Formula, Symmetry, Case, Theory, Δz of surface In (positive away from the slab center) [Å]
InP3 (indium triphosphide), "R-3m, rhombohedral", "(01-12) face, terminated by In over P", r2SCAN, -0.55